First-principles data

When Cr₂FeIr₃ (space group #65) is calculated with DFT-r2SCAN, the minimum Fe–Ir interatomic distance is 2.63 Å and the minimum Cr–Ir interatomic distance is 2.65 Å.

When CaMnSn2Br8 (space group P2/m) is calculated with r2SCAN+U+rVV10, the minimum Mn–Br interatomic distance is 2.70 Å, the minimum Ca–Br interatomic distance is 2.88 Å and the minimum Sn–Br interatomic distance is 2.95 Å.

When Pd₃AgAu₄ (space group #12) is calculated with DFT-r2SCAN, the minimum Pd–Au interatomic distance is 2.79 Å, the NN Au–Au separation is 2.84 Å and the minimum Pd–Ag interatomic distance is 2.84 Å.

We ran DFT-r2SCAN on CoPt₄Be (space group #123) and found that its minimum Pt–Be interatomic distance is 2.41 Å and its minimum Co–Pt interatomic distance is 2.62 Å.

We ran DFT-r2SCAN on CaAgAu₃ (space group #63) and found that its NN Ag–Ag separation is 2.73 Å, its NN Au–Au separation is 2.75 Å and its minimum Ca–Au interatomic distance is 2.95 Å.

When Ca₆CuAg₃ (space group #11) is calculated with DFT-r2SCAN, the minimum Cu–Ag interatomic distance is 2.78 Å, the NN Ag–Ag separation is 2.84 Å, the minimum Ca–Cu interatomic distance is 2.99 Å and the minimum Ca–Ag interatomic distance is 3.00 Å.

When Ba3Al10TiO20 (space group C2/m) is calculated with DFT-r2SCAN, the minimum Al–O interatomic distance is 1.74 Å, the minimum Ti–O interatomic distance is 1.90 Å and the minimum Ba–O interatomic distance is 2.56 Å.

When Cu₆Sn₅ (space group #15) is calculated with DFT-r2SCAN, the NN Cu–Cu separation is 2.52 Å and the minimum Cu–Sn interatomic distance is 2.62 Å.

When PbNi₂GeO₆ (space group #146) is calculated with r2SCAN+U, the minimum Ge–O interatomic distance is 1.87 Å, the minimum Ni–O interatomic distance is 2.01 Å and the minimum Pb–O interatomic distance is 2.11 Å.

When MgRu₂Sb₂ (space group #139) is calculated with DFT-r2SCAN, the minimum Ru–Sb interatomic distance is 2.55 Å and the minimum Mg–Sb interatomic distance is 3.42 Å.

We ran DFT-r2SCAN on Sr₂Ca₂Ga₃ (space group #12) and found that its NN Ga–Ga separation is 2.62 Å, its minimum Ca–Ga interatomic distance is 3.12 Å and its minimum Sr–Ga interatomic distance is 3.25 Å.

We ran DFT-r2SCAN on Tm₃B₅O₁₂ (space group #53) and found that its minimum B–O interatomic distance is 1.40 Å and its minimum Tm–O interatomic distance is 2.15 Å.